KSrAs [P4/nmm] by r2SCAN+rVV10 => calculated density 2.99 g cm⁻³, E$_{hull}$ (compound itself excluded from the hull) 60 meV per atom, atomisation energy per atom 2.93 eV per atom
cubic MnS$_4$Sc$_2$ [Fd$\bar{3}$m] by r2SCAN+rVV10 => calculated density 3.07 g cm⁻³, E$_{hull}$ (compound itself excluded from the hull) -14 meV per atom, atomisation energy per atom 5.37 eV per atom [measured: density = 3.03 g/cm³ (spinel)]